Computed values

Within r2SCAN+rVV10, LiAgCuAlSe₄ (space group I4̄) is found to have a bulk modulus of 52 GPa.

Within PBEsol, Ag₂CuVTe₄ (space group P4̄2m) is found to have a bulk modulus of 25 GPa.